DFT results

PBEsol, at the ground state's structure gives Li2Ba2Mg2Al2GeSiN8 in C2 an estimated depth of Ce³⁺'s 5d level below the conduction band of 0.81 eV.
DFT (PBEsol) predicts that MgCdZnTeSe2 in C2 (remark: doubtful) has a mean electronic relative permittivity of 7.001 and a long-wavelength refractive index (mean over directions) of 2.646.
r²SCAN+rVV10 gives gamma-In2Se3(10-10) surface (Se termination above In2Se3) a surface energy of 0.49 J/m2.
r²SCAN+D3(BJ) predicts that PF3 in Ama2, No. 40 (remark: doubtful) has a volume of 17.2 Å³/atom.
DFT (r2SCAN) predicts that SrAg2ZnIn in Imm2, No. 44 has a nearest neighbours (Ag–Zn) of 2.57 Å, a nearest neighbours (Zn–In) of 2.73 Å and a nearest neighbours (Sr–Ag) of 3.42 Å.
r²SCAN+U shifted to the HSE06 gap gives CrNbO4 in I-4m2 a calculated onset above band gap of 0.33 eV, an onset of direct absorption at 10 per μm of 3.74 eV, a direct absorption at 589 nm of 0.00 per μm and an efficiency of an ideal solar cell 0.5 μm thick by direct absorption of 10.4 %.
DFT (r2SCAN) gives ZrMn6Ga6 in Imm2, No. 44 a states at the Fermi level per eV per atom of its element (Zr 4d) of 0.64, a states at the Fermi level per eV per atom of its element (Mn 3d) of 0.49, a states at the Fermi level per eV per atom of its element (Ga 4s) of 0.030 and a states at the Fermi level per eV per atom of its element (Ga 4p) of 0.20.
r²SCAN+U gives Rb2LiNpCl6 in C2/m, No. 12 an electrons per atom (filled shells, Rb 4p) of 6.0, a band centre from the valence band top (filled shells, Rb 4p) of -10.74 eV, an electrons per atom (filled shells, Np 6d) of 1.7, an electrons per atom (filled shells, Np 5f) of 4.2, a band centre from the valence band top (filled shells, Np 5f) of -0.29 eV and an electrons per atom (filled shells, Cl 3p) of 5.6.
DFT (r2SCAN) predicts that rutile PbO2 (at a temperature of 300 K) has a median free path (heat carriers) of 31 nm, a median speed (heat carriers) of 2.6 km/s and a median lifetime (heat carriers) of 11 ps.
r²SCAN+rVV10 predicts that SrGeF4 in P4/nmm, No. 129 has a layer thickness between outermost nuclei of 7.40 Å, a layer strain when freed of 0.0 %, a layer spacing in the crystal of 9.84 Å and a shortest contact between layers of 3.53 Å.
DFT (r2SCAN) predicts that BaMg2FeH8 in P-3m1, No. 164 has a nearest neighbours (Fe–H) of 1.56 Å, a nearest neighbours (Mg–H) of 1.91 Å and a nearest neighbours (Ba–H) of 2.73 Å.
hybrid DFT (HSE06) gives AgSb3 in R-3m, No. 166 (remark: doubtful: it includes the strain energy of another functional's geometry) an energy of formation of 0.13 eV/atom.
DFT (r2SCAN) gives VMoNi4 in C2/m (remark: metallic, and in good metals electrons carry most of the heat) a bulk over shear modulus of 2.42, a longitudinal sound speed of 6.46 km/s, a transverse sound speed of 3.33 km/s, a mean sound speed of 3.73 km/s, a Debye temperature of 491 K and a minimum lattice thermal conductivity of 1.4 W/(m K).
hybrid DFT (HSE06) predicts that Ge2TeS2 in Cc has a calculated least direct gap of 2.24 eV, a calculated band gap with spin-orbit coupling of 1.82 eV and a calculated least direct gap with spin-orbit coupling of 2.18 eV.
DFT (r2SCAN) gives HfPd4Pt3 in Immm an interband ε2 (3 eV) of 14 and an interband ε2 (5 eV) of 8.2.
linear response in r²SCAN predicts that Sc2SbTe in P63/mmc, No. 194 has an electron-phonon coupling λ of 0.27.